HSE run on amorphous Al₂HfO₅, Rh(Al), avg. over sites (remark: this method missed its lab check; a learned potential made the glass) finished: +1 → 0 charge transition level above the valence band top, atoms fixed in the relaxed structure of charge state +1 = 2.69 eV, E_c − E_vert(+1→0) = 3.04 eV, 0 → +1 charge transition level above the valence band top, atoms fixed in the relaxed structure of charge state 0 = 0.26 eV, E_c − E_vert(0→+1) = 5.47 eV, 0 → -1 charge transition level above the valence band top, atoms fixed in the relaxed structure of charge state 0 = 4.57 eV, E_c − E_vert(0→-1) = 1.16 eV